Calculations on matlockite-type lead bromide fluoride with B3LYP (remark: it relaxed far from the starting structure) yield a unit cell volume (6 atoms) of 222.6 Å³. With SCAN, we obtain for orthorhombic palladium(II) iodate (Pd(IO$_{3}$)$_{2}$) (No. 61) a volume of the conventional unit cell of 536.0 Å³ and a number of formula units Z of 4. With r2SCAN+rVV10, we obtain for Ir4Al2InSn3 (Pm) a cell volume V (Z = 1) of 179.8 Å³. With GGA-PBEsol, we obtain for trigonal SnGe$_{11}$ (tin germanide) (No. 156) a unit cell volume (Z = 1) of 298.6 Å³. Calculations on FeB-type zirconium monogermanide with GGA-PBEsol yield a cell volume V (8 atoms) of 146.5 Å³. With r2SCAN meta-GGA, we obtain for monoclinic Sn$_{2}$Nb$_{2}$O$_{7}$ (tin niobium oxide) (No. 12) a unit cell volume of 314.4 Å³ and a number of atoms in the cell of 22. Calculations on zinc blende gallium bismide (No. 216) with PBE+D3(BJ) yield a volume of the unit cell (Z = 4) of 256.1 Å³ and a volume per atom of 32.01 Å³. Calculations on rhombohedral TaMoC$_{2}$ (tantalum molybdenum carbide) (No. 166) with r2SCAN meta-GGA yield a cell volume V (hexagonal axes, 12 atoms) of 128.9 Å³.